Simulation summary

formula & space group & theory & unit cell volume [Å³] & number of atoms in the cell \\
\hline
trigonal SnAlAsO$_{6}$ & #163 & r²SCAN & 176.9 & 18 \\